Simulation summary

r2SCAN+rVV10 shifted to the HSE06 gap run on BaTe (space group P63/mmc) finished: computed onset above band gap = 0.35 eV, onset of direct absorption at 10 per μm = 2.90 eV, direct absorption at 589 nm = 0.00 per μm, efficiency of an ideal solar cell 0.5 μm thick by direct absorption = 12.5 %
DFT (r2SCAN) run on TaCoB2 (space group Pnma) finished: density = 11.56 g/cm³, energy above competing phases = 18 meV/atom, cohesive energy = 6.88 eV/atom, states at Fermi level = 0.33 per eV per atom
DFT (r2SCAN) run on Pb2CdTeO6 (space group C2/c), at 300 K finished: frequency below which heat is carried (50%) = 35 cm-1, frequency below which heat is carried (90%) = 242 cm-1
hybrid DFT (HSE06) run on Li2GeMoN4 (space group I-4) finished: computed band gap = 2.77 eV
DFT (r2SCAN) run on DyTa7O19 (space group P-6c2), (10-10)-oriented surface finished: surface energy = 1.22 J/m2
r2SCAN+rVV10 run on In3SbS6 (space group P21/m) (remark: has imaginary modes; without LO-TO splitting) finished: highest zone-center phonon frequency = 358 cm-1
DFT (r2SCAN) run on Ti4Ru6Bi2SbAs (space group Cm), -3% (001) biaxial strain finished: energy relative to the unstrained cell = 31.79 meV/atom, mean in-plane stress, positive in tension = -10.10 GPa
r2SCAN+rVV10 run on Nb2CS2/monolayer ZrSe3 junction finished: unrelaxed work of separation = 0.330 J/m², spacing = 3.32 Å, work function of the contact = 5.61 eV, change of vacuum level on adding the sheet = -0.199 eV